Task: estimate the DFT-r2SCAN result for monoclinic Cs4Pa3Si4O17 (C2/m).
Answer: formation energy -3.19 eV/atom

Task: estimate the DFT-PBEsol result for orthorhombic LaZnGa (Imma).
Answer: formation energy -0.50 eV/atom

Task: estimate the DFT-r2SCAN result for tetragonal Ba3Nb2O7 (I4/mmm).
Answer: formation energy -3.07 eV/atom

Task: estimate the r2SCAN+rVV10 result for triclinic HfSnMoTe6 (P-1).
Answer: formation energy -0.43 eV/atom